1. Cu<sub>3</sub>Pd<sub>4</sub>Ta<sub>2</sub> [C2/m, monoclinic]: PET-OMat-S (machine-learned potential) lowest ω<sub>opt</sub>(Γ) (< 0 if imaginary) 68.74 1/cm
2. O<sub>4</sub>SeZn [I-4, tetragonal]: DFT-r2SCAN conduction-band effective mass 0.58 m_e